Calculated properties

[Boltzmann transport with scattering in proportion to the density of states (r2SCAN's bands fitted to HSE06's, with spin-orbit coupling)] Ge1 La2 S1 (I41/amd, no. 141), temperature: 300, bands: hse06: undoped Seebeck coefficient at 300 K (scattering rate proportional to the DOS) = -10 μV K⁻¹